r2SCAN gives chalcopyrite magnesium silicon arsenide (-3% biaxial strain in the (110) plane) an elastic strain energy of 14.36 meV atom⁻¹ and an average in-plane normal stress (+ tensile, − compressive) of -3.201 GPa.

r2SCAN gives β-germanium nitride (+1% biaxial strain in the (11-20) plane) an elastic strain energy of 2.600 meV atom⁻¹ and an average in-plane normal stress (+ tensile, − compressive) of 3.527 GPa.

vdW-DF-C09 predicts that cubic aluminum nitride in No. 225 (-1.5% biaxial strain in the (111) plane) has an elastic strain energy of 8.515 meV atom⁻¹ and an average in-plane normal stress (+ tensile, − compressive) of -11.32 GPa.

PBEsol predicts that CdO in R3m (+2% uniaxial strain along [0001]) has an elastic strain energy of 1.194 meV atom⁻¹ and a uniaxial stress (tension positive) of 1.265 GPa.